Simulation summary

| Crystal | Space group | Theory | Cell volume V (Z = 4) [Å³] |
|---|---|---|---|
| BeBr2 | Ibam | r²SCAN+rVV10 | 314.0 |